Simulation summary

Compound & Space group & Functional & Sommerfeld coefficient γ (r2SCAN, SOC-corrected where applicable) [mJ/(mol K²)] \\
\hline
Y3InN & Pm-3m & r2SCAN with the coupling to phonons & 5.65 \\
D022 TiAl$_3$ & - & r2SCAN with the coupling to phonons & 4.34 \\